Calculated properties

Within r2SCAN with spin–orbit coupling, orthorhombic TiV2Ir5 (#55) is found to have an orbital magnetic moment of titanium with spins along the a axis of 0.005 μB, an orbital magnetic moment of vanadium with spins along the a axis of 0.004 μB, an orbital magnetic moment of titanium with spins along the b axis of 0.005 μB and an orbital magnetic moment of vanadium with spins along the b axis of 0.010 μB.
BaSm2O3 (P-3m1) was studied in GGA-PBEsol, where its compression modulus equals 105 GPa.
Within r²SCAN, monoclinic SrPtSn2 (#11) is found to have a stiffness matrix element C11 of 94.3 GPa, a stiffness matrix element C12 of 33.3 GPa, a stiffness matrix element C13 of 50.3 GPa, a stiffness matrix element C22 of 118 GPa, a stiffness matrix element C23 of 69.4 GPa and a stiffness matrix element C33 of 123 GPa.
monoclinic ZrNb2Te6 (#12) was studied in r2SCAN+rVV10, where its shortest Nb–Te bond length equals 2.72 Å and its shortest Zr–Te bond length equals 2.89 Å.
When AgCrO2 (delafossite type, R-3m) is measured, the density is 6.63 g/cm³. AgCrO2 (P2/c) was studied in r2SCAN+U, where its energy above the ground-state hull equals 0.0 meV/atom and its mass per unit volume equals 6.66 g/cm3.
Within r²SCAN, rhombohedral KNbS3 (#148) (remark: doubtful) is found to have a reciprocal of the direction-averaged inverse hole effective mass of 0.723 m₀.
Within r2SCAN+rVV10, PdGeSe (P213) is found to have a net spin moment of 0.00 μB per atom.
Within r²SCAN, monoclinic NiAuZn (#8) is found to have a 3d-projected local density of states at the Fermi level per eV per nickel atom of 0.69, a 5d-projected local density of states at the Fermi level per eV per gold atom of 0.065 and a 3d-projected local density of states at the Fermi level per eV per zinc atom of 0.006.
Within r²SCAN, orthorhombic Ca4Ag3Ga (#25) (remark: metallic, and in good metals electrons carry most of the heat) is found to have a Pugh's ductility index (B/G) of 2.44, a longitudinal speed of sound of 3.67 km s⁻¹, a transverse acoustic velocity of 1.89 km s⁻¹, a mean acoustic wave velocity of 2.11 km s⁻¹, a Debye temperature θ_D of 211 K and a minimal lattice thermal conductivity (k_min) of 0.47 W/(m K).
Within r²SCAN, β-Ga2O3(100) contacted by titanium digermanide is found to have a specific interface energy γ_i of -1.41 J m-2.
tetragonal ScCoIn5 (#123) was studied in r²SCAN, where its formation energy from the elements equals -0.23 eV/atom.
Within r2SCAN+rVV10, Cs2LiMnS4 (Fddd) is found to have a separation of the two highest valence bands in the VBM spin channel of 0.01 eV.
Zn substituting for Au (site 1 of 3) in Ca3Au4 (R-3) (1 in 16) was studied in r²SCAN, where its electronic DOS in a window of about ±0.4 eV centered on the Fermi energy equals 0.425 states/eV per atom.
Within r²SCAN, monoclinic ScRhCoSi2 (#5) is found to have a mass per unit volume of 6.043 g/cm3, an average distance from each atom to its closest neighbor of 2.393 Å, a lattice constant a of 5.482 Å, a b lattice parameter of 16.39 Å, a lattice parameter c of 5.549 Å and a ∠(a, c) of the conventional cell of 119.6 deg.
Within r²SCAN, monoclinic Ba2MgReN4 (#11) (T = 300 K) is found to have a phonon frequency below which 50% of the heat is carried for a grain size of 100 nm of 58 cm⁻¹ and a phonon frequency below which 90% of the heat is carried for a grain size of 100 nm of 145 cm⁻¹.
Cr_Ca in monoclinic Ca4SiN4 (#14) (site multiplicity 4, Wyckoff letter e, coordinates 0.05 0.08 0.38) was studied in r2SCAN with HSE06 band edges (remark: further charges may be stable), where its transition level ε(0/+1) measured from the VBM equals 1.49 eV and its transition level ε(0/+1) measured down from the CBM equals 0.97 eV.
Cl on O's site in RbDyO2 (R-3m) (in the growth that favours it most) was studied in r2SCAN with HSE06 band edges (remark: further charges may be stable), where its energy of formation for net charge 0 with the electron chemical potential at the VBM equals 4.25 eV.
YB3C3 (Pm-3n) was studied in HSE, where its theoretical direct band gap equals 2.27 eV and its theoretical E_g^SOC equals 1.01 eV.
Within r²SCAN, tetragonal La6Co13Sn (#140) is found to have a mean atoms-in-molecules (AIM) basin volume for La of 26.3 Å^3, a mean atoms-in-molecules (AIM) basin volume for Co of 13.9 Å^3 and a mean atoms-in-molecules (AIM) basin volume for Sn of 41.7 Å^3.
Within r2SCAN+rVV10, Ba8Rh3Se (R-3m) is found to have a modulus of rigidity (G) of 6.7 GPa, a Young modulus of 17.3 GPa, a Poisson's ratio ν of 0.28, a mass per unit volume of 4.73 g/cm3, a K of 11.2 GPa and a universal elastic anisotropy index of 1.7.
ScP3O9 (Cc) was studied in r²SCAN, where its modulus of rigidity (G) equals 39 GPa and its Young modulus equals 93 GPa.
CsCr5S8 (C2/m) was studied in r2SCAN and HSE06, where its frequency of the most intense IR-active phonon equals 331 cm⁻¹, its highest infrared intensity among the vibrational modes equals 951 km/mol, its IR intensity summed over all modes equals 4584 km/mol and its highest polar longitudinal optical phonon frequency equals 388 cm⁻¹.
Within r2SCAN+U, monoclinic Al3CrO6 (#7) (T = 600 K) is found to have a size of cubic forces relative to harmonic forces in per cent for classical thermal motion of 15, a percent 4-phonon contribution to τ⁻¹ of heat-carrying phonons of 5 and a 100 × κ_C/(κ_P + κ_C) of 10.
Within a dielectric-dependent hybrid with spin–orbit coupling, β-Ga2O3/β-Al0.25Ga1.75O3 on β-Al0.75Ga1.25O3(001) (remark: this method failed a lab check: barrier for holes) is found to have a valence band step from β-Al0.25Ga1.75O3 to β-Ga2O3 of 0.004 eV.